DFT results

Calculations on Cs₃Au₃As₂ [#64] with r2SCAN meta-GGA yield a unit cell volume of 1132 Å³ and a number of atoms in the cell of 32.
With HSE06 hybrid DFT, we obtain for SrMg₂In₂ [#139] a unit cell volume (10 atoms) of 288.1 Å³.
With DFT (PBE), we obtain for TaHfC [#156] a unit cell volume (Z = 1) of 45.31 Å³.
Calculations on BaSb₂O₄ [#12] with r2SCAN meta-GGA yield a unit cell volume of 605.4 Å³ and a number of formula units Z of 4.
With HSE12s, we obtain for Hg₇Cu [#69] a unit cell volume (Z = 4) of 739.6 Å³ and a volume per atom of 23.11 Å³.
With DFT (PBEsol), we obtain for ordered Mo₀.₅W₀.₅Co₃ [#187] a unit cell volume (8 atoms) of 88.75 Å³ and a volume per atom of 11.09 Å³.
Calculations on UCu₂Ge₂ [#139] with DFT (PBEsol) yield a unit cell volume of 162.2 Å³ and a number of formula units Z of 2.
Calculations on MgCdSTe [#25] with PET-OMAD-S (machine-learned potential) yield a unit cell volume of 113.1 Å³, a number of formula units Z of 1 and a volume per atom of 28.29 Å³.